First-principles data

When cubic NbRuCo4 in F-43m, no. 216 is calculated with r2SCAN meta-GGA (remark: doubtful), the cell volume (24 atoms) is 295.4 Å³.